Computed values

At the r²SCAN+U level, tetragonal CrFeTeO<sub>6</sub> (space group P4<sub>2</sub>nm, no. 102) shows a unit cell volume of 191.2 Å³ and a number of formula units Z of 2. According to PET-MAD-S 1.6 (machine-learned potential), trigonal Sn<sub>2</sub>GePb (space group P3m1, no. 156) has a cell volume V of 269.3 Å³ and a number of formula units Z of 2. According to r2SCAN, SrPtGa (space group Pnma) has a unit-cell volume of 262.6 Å³ and a number of atoms in the cell of 12. According to r2SCAN, rhombohedral Y<sub>4</sub>N<sub>3</sub>S (space group R-3m, no. 166) has a unit cell volume (hexagonal axes) of 387.8 Å³ and a number of atoms in the cell of 24. According to r2SCAN, orthorhombic SnAlFe<sub>14</sub> (space group Cmmm, no. 65) has a unit cell volume (Z = 2) of 397.7 Å³. According to PBEsol, tetragonal AlSc<sub>2</sub>N<sub>3</sub> (space group I-4m2, no. 119) has a unit-cell volume (12 atoms) of 154.9 Å³. According to EAM (force field), tetragonal Ni<sub>4</sub>Co (space group I4/m, no. 87) has a volume of the unit cell (Z = 2) of 109.5 Å³ and a volume per atom of 10.95 Å³. According to PET-OMat-S (machine-learned potential), rhombohedral ScIn<sub>2</sub>B<sub>2</sub>N<sub>5</sub> (space group R3m, no. 160) has a unit-cell volume (hexagonal axes) of 348.5 Å³ and a number of formula units Z of 3. According to PBEsol, tetragonal tantalum arsenide (TaAs) (space group I4<sub>1</sub>md, no. 109) has a conventional cell volume (Z = 4) of 136.6 Å³. According to PET-OMat-S (machine-learned potential), monoclinic Hf<sub>6</sub>B<sub>3</sub>N<sub>2</sub> (space group C2/m, no. 12) has a unit cell volume (22 atoms) of 313.5 Å³ and a volume per atom of 14.25 Å³. According to PET-OMat-S (machine-learned potential), monoclinic Sc<sub>3</sub>Cd<sub>3</sub>Sb<sub>3</sub>SeS<sub>2</sub> (space group Cm, no. 8) has a unit cell volume of 759.1 Å³ and a number of atoms in the cell of 24. At the r2SCAN level, tetragonal Pd<sub>3</sub>VTi<sub>4</sub> (space group P4/mmm, no. 123) shows a unit cell volume of 122.7 Å³ and a number of atoms in the cell of 8. At the r2SCAN level, tetragonal Zn<sub>2</sub>CoAs (space group P4<sub>2</sub>/mnm, no. 136) shows a cell volume V (16 atoms) of 248.0 Å³. At the PET-OMat-S (machine-learned potential) level, ZnTe (space group F-43m) shows a unit-cell volume (8 atoms) of 236.4 Å³. According to PET-OMat-S (machine-learned potential), hexagonal In<sub>2</sub>PtIrMg<sub>4</sub> (space group P-6m2, no. 187) has a cell volume V (8 atoms) of 158.3 Å³. According to r2SCAN, monoclinic Ta<sub>4</sub>CN (space group C2/m, no. 12) has a unit cell volume (Z = 2) of 162.8 Å³ and a volume per atom of 13.57 Å³. At the r2SCAN level, tetragonal ULi<sub>2</sub>NaS<sub>4</sub> (space group I-4m2, no. 119) shows a unit cell volume of 319.5 Å³ and a number of atoms in the cell of 16. According to HSE06, 2H-copper aluminum oxide has a cell volume V of 79.68 Å³ and a number of formula units Z of 2. According to r2SCAN, P2I2O9 (space group Cc) has a conventional cell volume of 799.2 Å³ and a number of atoms in the cell of 52. According to r2SCAN, Zn4Sb2S (space group I4/mmm) has a volume of the conventional unit cell (14 atoms) of 313.6 Å³. At the r2SCAN level, Li3Ga(BO3)2 (space group P-1) shows a unit cell volume (24 atoms) of 232.6 Å³. At the PBEsol level, tetragonal Mo<sub>3</sub>GeSi<sub>5</sub> (space group I4mm, no. 107) shows a cell volume of 243.9 Å³ and a number of formula units Z of 2. At the r²SCAN+U level, tetragonal MnBeO<sub>2</sub> (space group I-42d, no. 122) shows a unit cell volume of 151.4 Å³, a number of atoms in the cell of 16 and a volume per atom of 9.460 Å³. According to r²SCAN0, NaLi(BF4)2 (space group P-4n2) has a unit-cell volume of 297.6 Å³, a number of formula units Z of 2 and a volume per atom of 12.40 Å³.